Simulation summary

Compound	Symmetry	Case	Theory	Remark	net magnetic moment μ [μ_B/atom]
orthorhombic lanthanum plutonium oxide La3PuO8	Cmcm, no. 63	-	r2SCAN+U	-	0.00
monoclinic sodium cerium plutonium sulfide NaCePu2S4	P2/m, no. 10	-	r2SCAN meta-GGA	-	0.15
rhombohedral barium osmium bismuth oxide Ba2OsBiO6	R-3, no. 148	+1.5% uniaxial strain along [1-100], other dimensions held	B3LYP	not the ground state	0.30
hexagonal Mn4AlSiC2	P-6m2, no. 187	-	r2SCAN meta-GGA	-	0.00
orthorhombic strontium nickel neptunium sulfide Sr2NiNpS5	Cmc2_1, no. 36	-	r2SCAN meta-GGA	-	0.00
orthorhombic intermetallic Ce2YCd9	Immm, no. 71	-	r2SCAN meta-GGA	-	0.19
rhombohedral indium tantalum fluoride InTaF6	R-3, no. 148	-	r2SCAN meta-GGA	-	0.00
rhombohedral intermetallic YCoNi2	R-3m, no. 166	-	r2SCAN meta-GGA	-	0.50
ReO3-type AlF3	-	-	r2SCAN+rVV10	-	0.00
monoclinic CoGeO3	-	-	r2SCAN+U	-	0.00
monoclinic copper zirconium telluride Cu2ZrTe3	C2/m, no. 12	-	r2SCAN meta-GGA	-	0.00
trigonal FeGa2S4	-	spins alternating (0001) planes	SOGGA11	-	0.00